Calculated properties

PtSbS (No. 31) by r2SCAN with spin-orbit coupling → mean spin splitting at the Fermi level in r2SCAN 81 meV